Ti₂NdLiO₆ (Pmc2₁) by r2SCAN => average on-site harmonic force constant for lithium 44 N/m, average on-site harmonic force constant for neodymium 243 N/m, average on-site harmonic force constant for titanium 374 N/m, average on-site harmonic force constant for oxygen 197 N/m
IrRhFeMg (F4̄3m) by r2SCAN => closest Fe–Ir contact distance 2.62 Å, closest Fe–Rh contact distance 2.62 Å, closest Mg–Rh contact distance 2.62 Å
ordered AlAs₀.₅P₀.₅ (P6̄m2), 1 + 1 superlattice by r2SCAN => calculated bandgap 0.0 eV
Al₄ZnFe₃ (P4/mmm) by r2SCAN => lightness (L*) 78, a* 1, color parameter b* -1, chroma (C*_ab) 2
Sn₄MoHf (I4/mcm) by r2SCAN => Hf-site V_zz -37.2 ×10²¹ V/m², EFG asymmetry (Hf) 0.00, absolute value of the nuclear quadrupole coupling constant of hafnium 3031 MHz, frequency of the uppermost Hf NQR line 649 MHz, Mo-site V_zz -2.77 ×10²¹ V/m², EFG asymmetry (Mo) 0.00
bcc lithium by r2SCAN => enthalpy of formation 0.0 eV per atom
LiNaTe (Pnma) by HSE06 => calculated bandgap 3.2 eV
film of hexagonal C (0001) on Y₂SiO₅ (201̄) by r2SCAN+rVV10 => d_min (film–substrate) 2.68 Å, interfacial dipole energy -0.499 eV
Tl3NpF8 (Pm-3m) by r2SCAN => enthalpy of formation -2.8 eV per atom
ordered CdTe₀.₈₇₅Se₀.₁₂₅ (F4̄3m) by r2SCAN => Fröhlich coupling constant α_h 0.74, Fröhlich coupling constant α_e 0.31
ordered PbSe₀.₇₅Te₀.₂₅ (R3̄m) by PET-MAD-S 1.6 (machine-learned potential) (remark: without LO-TO splitting) => highest Γ-point phonon frequency 149 cm⁻¹
AlPt₂Zr₂Sb (I4̄2d) by r2SCAN => highest phonon frequency ω_max 307 cm⁻¹, phonon band centre 171 cm⁻¹, Debye temp. (from avg. phonon frequency) 328 K, largest frequency gap in the phonon band structure 40 cm⁻¹, zero-point energy correction 31.8 meV per atom, constant-volume specific heat capacity at 298 K 0.195 kJ/(kg K)
VTaGe4 (C2/m), at 5 GPa by PBEsol => lowest optical-branch frequency at the BZ center (negative for an imaginary mode) 140.7 cm⁻¹
Pu₂Cl₃F (C2/m) by r2SCAN+U => modulus of the Pu atomic spin moment with SO coupling 4.90 μ_B
Sr2ZnGa4Al3 (P-4m2) by HISS => N(E) within ~0.4 eV of E_F 0.185 states/eV per atom
La12Co5Pd (C2/m) by r2SCAN+rVV10 => enthalpy of formation 0.0 eV per atom
C₃H₅N₉ (P1̄), +3% biaxial strain in the (001) plane by HSE06+D3 => first-shell N bond distance (max.) 1.438 Å, out-of-plane strain ε_⊥ for the (001) orientation -2.629 %
MnRb₂GeBr₆ (Fm3̄m) by HSE06 => max abs(m) in Mn atomic spheres 4.50 μ_B
Dy2Cu2In (P4/mbm) by r2SCAN => mean atomic volume 21 A^3/atom
C14H11BrClNO (P-1) by r2SCAN+rVV10 => convex hull distance ΔE_hull 256 meV per atom, cohesive energy E_c 5.05 eV per atom, calculated density 1.71 g cm⁻³
bixbyite yttrium oxide, Be-for-Y substitution (Be_{Y}), site 8a at 0 0 0 by r2SCAN with HSE06 band edges => charge-state transition level (+3/+2) referenced to the VBM 0.72 eV, charge-state transition level (+3/+2) under the CBM 4.93 eV, charge-state transition level (0/-1) referenced to the VBM 1.53 eV, charge-state transition level (0/-1) under the CBM 4.12 eV
zinc selenide (R3m) by r2SCAN with spin–orbit coupling => intrinsic Seebeck coefficient at 900 K -743 μV/K
Cs2KCr3H12 (Pmna) by r2SCANh (remark: the magnetic order is undecided) => maximum atomic magnetic moment μ_max 2.20 μ_B, saturation magnetization 0.14 T, energy of the lowest non-ferromagnetic order relative to the ferromagnetic state -72 meV per magnetic atom
GaCd₂CuS₄ (Cm) by r2SCAN => effective mass of electrons 0.16 m_e
sodium chloride (R3m), -3% biaxial strain in the (11-20) plane by r2SCAN => direction-averaged hole mass m_h (harmonic mean) 2.134 m_e, strain energy 1.542 meV per atom, average in-plane normal stress (+ tensile, − compressive) -0.176 GPa
RuNiBa₂O₆ (P3̄m1) by r2SCAN => magnetic moment 0.4 μB/atom
film of ScAl₃N₄ (010) [wurtzite (11-20)] on ZrSiO₄ (110) by r2SCAN+rVV10 => ideal work of separation (W_sep) 1.37 J m-2, d_min (film–substrate) 1.79 Å, interfacial dipole energy -1.08 eV
IrCaGe₂ (Immm) by r2SCAN => average atomic basin volume of calcium from Bader analysis 13.2 Å³, average atomic basin volume of iridium from Bader analysis 24.4 Å³, average atomic basin volume of germanium from Bader analysis 19.9 Å³
ordered MgTe₀.₂₅Se₀.₇₅ (R3m), Te vacancy defect (Vac_{Te}) by r2SCAN+rVV10 with HSE06 band edges => free-to-bound emission linewidth at 300 K (electron capture in charge state +1) 0.51 eV
FeSCl₇ (P2₁/c) by r2SCAN+U+rVV10 => convex hull distance ΔE_hull 0.0 meV per atom, calculated density 2.22 g cm⁻³
SnGa₂Ba (Pnma) by r2SCAN => average net Bader charge per Ba atom 1.22 e, average net Bader charge per Ga atom -0.43 e, average net Bader charge per Sn atom -0.35 e
SnIn₅ (C2/m) by r2SCAN => average net Bader charge per In atom 0.03 e, average net Bader charge per Sn atom -0.16 e